Calculated properties

crystal & symmetry & system & functional & remark & formation energy (E$_{F}$ = E$_{g}$/2) [eV] \\
\hline
monoclinic GaAl$_{2}$N$_{3}$ & Cm & Al self-interstitial, defect formation energy minimized over growth conditions & r2SCAN with HSE06 band edges & further charges may be stable & 6.79 \\
monoclinic InGa$_{2}$Sb$_{3}$ & Cc & H in an interstitial position, defect formation energy minimized over growth conditions & r2SCAN+rVV10 with HSE06 band edges & - & 1.91 \\
stannite-type Cu$_{2}$CdSnSe$_{4}$ & - & Sn vacancy, defect formation energy minimized over growth conditions & r2SCAN with HSE06 band edges & - & 2.85 \\
triclinic K$_{3}$AlAs$_{2}$ & P$\bar{1}$ & Si-for-Al substitution, 2i, frac. coords. 0.17 0.11 0.51, growth conditions minimizing the defect's E$_{form}$ & r2SCAN+rVV10 with HSE06 band edges & - & 0.07 \\